Computed values

formula  space group  case  theory  pairing energy (Sn_In[+1] + V_O[+2] -> (Sn_In-V_O)[+3], isolated defects minus complex) [eV]  pairing energy (Sn_In[+1] + V_O[0] -> (Sn_In-V_O)[+1], isolated defects minus complex) [eV]
indium gallium zinc oxide  P2/m, monoclinic  Sn–vacancy defect pair (Sn_In–V_O), atomically ordered alloy  r²SCAN  -0.81  -0.14